{"formula": "C10H8F2O2", "sg": "P-1", "xc": "r²SCAN+rVV10", "elastic constant (C44) [GPa]": 11.8, "elastic constant (C55) [GPa]": 8.7, "elastic constant (C66) [GPa]": 7.8, "elastic constant (C14) [GPa]": -0.4, "elastic constant (C15) [GPa]": 2.2, "elastic constant (C16) [GPa]": -1.3}
{"formula": "Cs2HgO2", "sg": "I4/mmm", "case": "electrons", "xc": "HSE06 with spin–orbit coupling", "highest power factor over relaxation time (with a coefficient of at least 100 microvolt per K, 300 K) [×10¹⁰ W/(m K² s)]": 22}
{"formula": "Po2Se3S", "sg": "C2/m", "xc": "r²SCAN+rVV10", "calculated band gap [eV]": 0.69}
{"formula": "ThIr3B2", "sg": "P6/mmm", "xc": "DFT-r2SCAN", "highest phonon frequency [cm-1]": 681, "mean phonon frequency [cm-1]": 222, "Debye temperature of the mean phonon frequency [K]": 425, "widest phonon gap [cm-1]": 22, "zero point energy [meV/atom]": 41.2, "isochoric specific heat at 298 K [J/(g K)]": 0.158}
{"formula": "In9Sn2Bi", "sg": "P4/mmm", "xc": "DFT-r2SCAN", "interband ε2 (0.5 eV)": 143, "interband ε2 (0.75 eV)": 74, "interband ε2 (1 eV)": 48, "interband ε2 (1.25 eV)": 31, "interband ε2 (1.5 eV)": 23, "interband ε2 (2 eV)": 21}
{"formula": "AgCuAl2Te4", "sg": "I-42m", "xc": "r²SCAN+rVV10 and r²SCAN", "strongest Raman line [cm-1]": 146, "strongest Raman line percent of area": 64, "strongest Raman line efficiency [×10⁻⁹ per cm per sr]": 3700, "total Raman efficiency [×10⁻⁹ per cm per sr]": 5800, "mean electronic permittivity": 8.17}
{"formula": "orthorhombic copper germanium selenide", "xc": "DFT-HSE06", "calculated least direct gap [eV]": 0.09, "expt.": "band gap 0.78 eV (direct)"}
{"formula": "SrCuF4", "sg": "I4/mcm", "xc": "DFT-r2SCAN", "elastic constant (C11) [GPa]": 99.4, "elastic constant (C12) [GPa]": 54.9, "elastic constant (C13) [GPa]": 58.3, "elastic constant (C33) [GPa]": 138, "elastic constant (C44) [GPa]": 25.4, "elastic constant (C66) [GPa]": 36.2}
{"formula": "PdAgAuIn", "sg": "F-43m", "xc": "DFT-r2SCAN", "nearest neighbours (Ag–Au) [Å]": 2.83, "nearest neighbours (Pd–Ag) [Å]": 2.83, "nearest neighbours (Pd–In) [Å]": 2.83}
{"formula": "Sc4SiTe3", "sg": "P2/c", "xc": "r²SCAN+rVV10", "work of adhesion to MgO(001) by r2SCAN+rVV10 [J/m²]": 0.70, "energy of the interface with MgO(001) by r2SCAN+rVV10 [J/m²]": 1.25, "wetting ratio with MgO(001) by r2SCAN+rVV10": 0.51}
{"formula": "Ba5Ga6O14", "sg": "Cmc21", "xc": "DFT-r2SCAN", "volume [Å³ per atom]": 16.2}
{"formula": "K2PtCl6-type cesium hexachlorotechnetate(IV)", "xc": "r²SCAN+rVV10", "isochoric specific heat at 298 K [J/(g K)]": 0.367}